DFT results

According to DFT-r2SCAN, V6CoGe (space group Pm-3) has a magnetic moment per atom of 0.00 μB per atom.
According to DFT-r2SCAN, TiNbNi2 (space group P21/c) has a magnetic moment per atom of 0.00 μB per atom.
At the DFT-HSE06 level, LiHfCoGe (space group F-43m) (at the lattice parameters of LiHfIrGe) shows a magnetic moment per atom of 0.00 μB per atom.
At the DFT-r2SCAN level, Mg2NiPt (space group Fm-3m) shows a magnetic moment per atom of 0.00 μB per atom.
According to r²SCAN+U+rVV10, Ni(UO2)2(AsO4)2·12H2O (space group P-1) has a magnetic moment per atom of 0.04 μB per atom.
At the vdW-DF2 level, WCo2Pt (space group I4/mmm) (at 5 GPa) shows a magnetic moment per atom of 0.00 μB per atom.
According to DFT-r2SCAN, La3LuO6 (space group P-6m2) has a magnetic moment per atom of 0.00 μB per atom.
According to DFT (LDA), Cu4CoSi2S7 (space group C2) (remark: not the ground state) has a magnetic moment per atom of 0.21 μB per atom.
At the DFT-r2SCAN level, Sr3SbBO3 (space group P63/mmc) shows a magnetic moment per atom of 0.00 μB per atom.
According to DFT-HSE06, HgTa3O7F3 (space group Amm2) has a magnetic moment per atom of 0.00 μB per atom.
At the r²SCAN+U level, Na3NpF7 (space group Cm) shows a magnetic moment per atom of 0.27 μB per atom.
At the DFT-HSE06 level, FeIr2Cd3 (space group P4/mmm) (remark: not the ground state) shows a magnetic moment per atom of 0.58 μB per atom.